## indium monoselenide (0001) (P6̄m2) grown on ScAl₃C₃(0001) (P6₃/mmc)
r2SCAN+rVV10 results
work of separation: 0.87 J m-2
shortest distance across the interface: 2.97 Å